Simulation summary

Calculations on Cd2MgO6Zn3 in P3m1, No. 156 with HSE06 hybrid DFT yield an electron effective mass of 0.26 m_0. Calculations on ordered Ga0.25Sc0.5Al0.25N in Pmmm, No. 47 with r2SCAN meta-GGA yield an electron effective mass of 0.28 m_0. With DFT (PBEsol), we obtain for C2SiTi in P3m1, No. 156 (remark: doubtful) an electron effective mass of 0.26 m_0. With r2SCAN+rVV10, we obtain for ordered Mg0.5Hg0.5I in R-3m, No. 166 an electron effective mass of 0.42 m_0. With r2SCAN+U, we obtain for Cr2O7Sc2 in C2/m, No. 12 an electron effective mass of 4.20 m_0. Calculations on BiCl6Lu in C2, No. 5 with r2SCAN+rVV10 yield an electron effective mass of 4.50 m_0. Calculations on MgZn2IrO6 in R3 with r2SCAN meta-GGA yield an electron effective mass of 1.50 m_0. With r2SCAN meta-GGA, we obtain for Ba4O19Sb6 in I23, No. 197 an electron effective mass of 0.40 m_0. With r2SCAN+U, we obtain for BaCr9Ga3O19 in P6_3mc, No. 186 an electron effective mass of 2.30 m_0. Calculations on Cs2ScInI6 in Fm-3m with r2SCAN+rVV10 yield an electron effective mass of 3.70 m_0. With r2SCAN+rVV10, we obtain for Br2Cl4K2Th in I4/mmm, No. 139 an electron effective mass of 9.00 m_0. With r2SCAN meta-GGA, we obtain for GdO8RbW2 in C2/c, No. 15 an electron effective mass of 4.00 m_0.